First-principles data

According to r²SCAN+U, Sr2Mn2O5 (#55) has a frequency-pressure slope of the highest phonon mode of 5.8 cm-1/GPa, a Gruneisen parameter of the highest phonon mode of 1.06, a lowest Grüneisen parameter among modes from 50 cm-1 upward of 0.58 and a bulk modulus of elasticity of 119 GPa. At the r²SCAN level, SrZnOSe (P63mc) shows a frequency-pressure slope of the highest phonon mode of 6.5 cm-1/GPa, a Gruneisen parameter of the highest phonon mode of 0.67, a lowest Grüneisen parameter among modes from 50 cm-1 upward of 0.1 and a bulk modulus of elasticity of 62 GPa. According to r²SCAN, LiLa4AuO8 (#65) has a frequency-pressure slope of the highest phonon mode of 3.9 cm-1/GPa, a Gruneisen parameter of the highest phonon mode of 0.78, a lowest Grüneisen parameter among modes from 50 cm-1 upward of -0.17 and a bulk modulus of elasticity of 123 GPa. At the r²SCAN level, Nb4Zn2C (Fd-3m) shows a frequency-pressure slope of the highest phonon mode of 4.7 cm-1/GPa, a Gruneisen parameter of the highest phonon mode of 1.57, a lowest Grüneisen parameter among modes from 50 cm-1 upward of 0.7 and a bulk modulus of elasticity of 198 GPa. At the r²SCAN level, LiNb2O5 (Cmcm) shows a frequency-pressure slope of the highest phonon mode of 3.9 cm-1/GPa, a Gruneisen parameter of the highest phonon mode of 0.64, a lowest Grüneisen parameter among modes from 50 cm-1 upward of -0.8 and a bulk modulus of elasticity of 129 GPa. According to r²SCAN, Ba3Si6O9N4 (#143) has a frequency-pressure slope of the highest phonon mode of 6.4 cm-1/GPa, a Gruneisen parameter of the highest phonon mode of 0.55, a lowest Grüneisen parameter among modes from 50 cm-1 upward of 0.18 and a bulk modulus of elasticity of 90 GPa. At the r²SCAN level, MgRu2O6 (#136) shows a frequency-pressure slope of the highest phonon mode of 5.3 cm-1/GPa, a Gruneisen parameter of the highest phonon mode of 1.38, a lowest Grüneisen parameter among modes from 50 cm-1 upward of -6.2 and a bulk modulus of elasticity of 201 GPa. According to r²SCAN, AgBSe2 (#122) has a frequency-pressure slope of the highest phonon mode of 8.6 cm-1/GPa, a Gruneisen parameter of the highest phonon mode of 1.16, a lowest Grüneisen parameter among modes from 50 cm-1 upward of 0.67 and a bulk modulus of elasticity of 78 GPa. According to r²SCAN, LiMg(NH3)2(BH4)3 (#176) has a frequency-pressure slope of the highest phonon mode of -1.3 cm-1/GPa, a Gruneisen parameter of the highest phonon mode of -0.01, a lowest Grüneisen parameter among modes from 50 cm-1 upward of -0.75 and a bulk modulus of elasticity of 18 GPa. At the r²SCAN level, Rb(HF)(H2PO4) (#33) shows a frequency-pressure slope of the highest phonon mode of -35.4 cm-1/GPa, a Gruneisen parameter of the highest phonon mode of -0.31, a lowest Grüneisen parameter among modes from 50 cm-1 upward of -0.61 and a bulk modulus of elasticity of 25 GPa. According to r²SCAN, orthorhombic calcium hafnate has a frequency-pressure slope of the highest phonon mode of 4.6 cm-1/GPa, a Gruneisen parameter of the highest phonon mode of 0.99, a lowest Grüneisen parameter among modes from 50 cm-1 upward of 0.32 and a bulk modulus of elasticity of 170 GPa. According to r²SCAN+rVV10, Ca2MgAs2 (Cmc21) has a frequency-pressure slope of the highest phonon mode of 7.7 cm-1/GPa, a Gruneisen parameter of the highest phonon mode of 1.14, a lowest Grüneisen parameter among modes from 50 cm-1 upward of 0.2 and a bulk modulus of elasticity of 46 GPa.